According to rev-vdW-DF2, orthorhombic BaCa2Bi3 (Pmmm) has a unit cell volume (6 atoms) of 197.8 Å³ and a volume per atom of 32.96 Å³.
According to r2SCAN, monoclinic In3Al2NSb4 (C2) has a unit cell volume of 545.3 Å³, a number of formula units Z of 2 and a volume per atom of 27.27 Å³.
According to r2SCAN, hexagonal Ta3Ru3GeSi2 (P-62m) has a unit cell volume (Z = 1) of 133.7 Å³.
At the HSE06 level, rhombohedral Ti6NbMoC4 (R3m) shows a unit cell volume (hexagonal axes, Z = 3) of 464.5 Å³ and a volume per atom of 12.90 Å³.
At the r2SCAN level, Gd2GaSbO7 (Imma) shows a unit cell volume of 542.5 Å³ and a number of formula units Z of 4.
According to GFN1-xTB (tight binding), trigonal W3MoS2Se6 (P3m1) has a unit cell volume (12 atoms) of 221.9 Å³.
At the r2SCAN level, rhombohedral AlF3 (R-3) shows a unit cell volume (hexagonal axes) of 553.0 Å³, a number of formula units Z of 12 and a volume per atom of 11.52 Å³.
According to r2SCAN, tetragonal HfZr2AuN (P4/mmm) has a unit cell volume (Z = 1) of 86.70 Å³.
According to Tersoff (force field), tetragonal Si2C (I41/amd) has a unit cell volume (Z = 4) of 152.9 Å³.
At the Stillinger-Weber (force field) level, orthorhombic Cd3Hg2S5 (Imm2) shows a unit cell volume of 499.1 Å³ and a number of formula units Z of 2.
At the PET-OMat-S (machine-learned potential) level, rhombohedral Zr3TaC2N2 (R-3m) shows a unit cell volume (hexagonal axes) of 290.5 Å³, a number of atoms in the cell of 24 and a volume per atom of 12.10 Å³.
At the r2SCAN level, TlLiMg3O4 (Cm) shows a unit cell volume of 227.0 Å³ and a number of atoms in the cell of 18.
According to r2SCAN, Bi4MgO8 (P-1) has a unit cell volume of 205.3 Å³ and a number of atoms in the cell of 13.
At the r2SCAN level, rhombohedral Ca4NiO6 (R-3c) shows a unit cell volume (hexagonal axes) of 793.3 Å³ and a number of formula units Z of 6.
According to r2SCAN+U, monoclinic Ni2(PO4)F (P21/c) has a unit cell volume (Z = 8) of 688.6 Å³ and a volume per atom of 10.76 Å³.
At the SevenNet-0 (machine-learned potential) level, AlIn3O6 (Imm2) shows a unit cell volume of 531.2 Å³ and a number of formula units Z of 4.
At the r2SCAN level, YCuOTe (P4/nmm) shows a unit cell volume of 148.9 Å³, a number of formula units Z of 2 and a volume per atom of 18.61 Å³.
At the r2SCAN level, monoclinic Cu5Sn (C2/m) shows a unit cell volume of 157.4 Å³, a number of atoms in the cell of 12 and a volume per atom of 13.12 Å³.
According to r2SCAN, tetragonal FeNi9Cu2 (P4/mmm) has a unit cell volume of 129.2 Å³ and a number of formula units Z of 1.
According to PBE+U, triclinic EuCa2Ge3O9 (P-1) has a unit cell volume (Z = 2) of 463.5 Å³.
According to RPBE, α-MgH2 (P42/mnm) has a unit cell volume (Z = 2) of 63.54 Å³.
At the LDA level, rhombohedral Pb2BiI (R-3m) shows a unit cell volume (hexagonal axes, 12 atoms) of 413.6 Å³ and a volume per atom of 34.46 Å³.
According to r2SCAN, B5SbAs4 (R3m) has a unit cell volume (hexagonal axes, 30 atoms) of 437.9 Å³.
At the r2SCAN level, hexagonal LuPtGa (P-62m) shows a unit cell volume of 167.7 Å³ and a number of atoms in the cell of 9.